DFT results

## ordered Sn₀.₅Ge₀.₅Se (space group P2₁/c), temperature: 600, bands: hse06, carriers: electrons, doping: 19
AMSET without the carriers' screening of phonons (r²SCAN's bands fitted to HSE06's, with spin-orbit coupling) results
n-type Seebeck coefficient S (10¹⁹ cm⁻³, 600 K, AMSET): -388 μV/K
(S²σ)_max (n-type, T = 600 K, AMSET): 40.3 μW/(cm K²)
n-type PF_max at 600 K (AMSET, best axis): 81.1 μW/(cm K²)
best-to-worst-axis S²σ ratio at 600 K from AMSET, at the electron concentration that maximizes the best-axis S²σ: 5.2
peak n-type ZT at 600 K with an assumed lattice thermal conductivity: 1.22